1T-SnSe2 (P-3m1), Sb on Sn's site, in the growth that favours it most by r2SCAN+rVV10 with HSE06 band edges → defect formation enthalpy with the Fermi energy at midgap 0.18 eV
eulytite-type Bi4Ge3O12, valence-band holes by HSE06 + spin-orbit coupling → Seebeck coefficient (1e+18 cm⁻³ doping, 300 K) 644 μV/K, Seebeck coefficient (1e+19 cm⁻³ doping, 300 K) 446 μV/K, Seebeck coefficient (1e+20 cm⁻³ doping, 300 K) 252 μV/K, Seebeck coefficient (1e+21 cm⁻³ doping, 300 K) 86 μV/K
orthorhombic Sr2SnO4 (Cmce), Sr vacancy diffusion, ion charge: 2, path: the easiest that leads in all three directions by r2SCAN on a learned potential's paths → migration energy for three-dimensional diffusion 3.33 eV
orthorhombic Sr2CaGa8 (Immm) by DFT (r2SCAN) → cell volume per atom 22.6 Å3/atom
trigonal CaTaNbO6 (P-31c) by DFT (r2SCAN) → r²SCAN energy gap without spin-orbit interaction 4.31 eV
orthorhombic Sr2InAlS5 (Cmc21) by DFT (r2SCAN) → electron density-of-states effective mass 0.43 m_0, effective density of states for electrons at T = 300 K 7.1e+18 cm⁻³, energy difference between the first and second conduction bands 0.26 eV, mh* 2.5 m_0, mdh* 2.8 m_0, NV (300 K) 1.2e+20 cm⁻³
trigonal CsBiTe2 (10-10) surface (P-3m1) by r2SCAN+rVV10 → surface formation energy 0.32 J m-2
wurtzite BeO, V_Be-H_i complex by hybrid DFT (HSE06) → metastable (2-/3-) level relative to the valence band maximum 6.04 eV, metastable (2-/3-) level's depth below the conduction band minimum 3.54 eV